Simulation summary

1. hexagonal PtLaAs in P6̄m2, hexagonal: N12 unit cell volume (Z = 1) 64.79 Å³
2. Rb2NaAsBr2Cl4 in I4/mmm: MS-B86bl unit cell volume (20 atoms) 650.0 Å³
3. KRbTe in F-43m: DFT (LDA) unit cell volume (Z = 4) 532.8 Å³
4. trigonal VMnNaCl₆ in P3̄1c, trigonal: r²SCAN+U unit cell volume (18 atoms) 426.6 Å³, volume per atom 23.70 Å³
5. orthorhombic RhMn₄La₂B₄ in Fmmm, orthorhombic: DFT (r2SCAN) unit cell volume 593.1 Å³, number of atoms in the cell 44
6. orthorhombic Bi₄S₃O₄ in Amm2, orthorhombic: DFT (r2SCAN) unit cell volume 411.7 Å³, number of atoms in the cell 22
7. KHS in P21/m: DFT-PBEsol unit cell volume 134.1 Å³, number of formula units Z 2
8. ScAlSe3 in Cmc21: r²SCAN+rVV10 unit cell volume (20 atoms) 498.6 Å³
9. KRbInNaCl6 in F-43m: DFT-PBEsol unit cell volume 1115 Å³, number of atoms in the cell 40, volume per atom 27.87 Å³
10. TaMoN in P4/nmm: DFT (r2SCAN) unit cell volume (6 atoms) 74.32 Å³
11. tetragonal Pd₂FeTi in I4/mmm, tetragonal: optB86b-vdW unit cell volume 112.9 Å³, number of formula units Z 2
12. orthorhombic BiAg₅Sc₆ in Immm, orthorhombic: DFT (r2SCAN) unit cell volume (24 atoms) 498.2 Å³
13. orthorhombic Ag₂GeS₂Te in Cmc2₁, orthorhombic: DFT (r2SCAN) unit cell volume (Z = 4) 604.5 Å³
14. AuRuO2 in P-421m: DFT (r2SCAN) unit cell volume (80 atoms) 1005 Å³
15. tetragonal VNb₇ in I4/mmm, tetragonal: DFT (r2SCAN) unit cell volume (Z = 2) 281.8 Å³
16. tetragonal SnLa₂O₂ in I4/mmm, tetragonal: r²SCAN+rVV10 unit cell volume 235.8 Å³, number of formula units Z 2